Calculated properties

Compound & Symmetry & Functional & Estimated energy separation from the Ce³⁺ 5d state to the conduction band minimum [eV] \\
\hline
Ba2Si3O8 & P21/c & r²SCAN+U, at the ground state's structure & 1.01 \\
Na3GdI3Br3 & Cm & r²SCAN+U, at the ground state's structure & 0.66 \\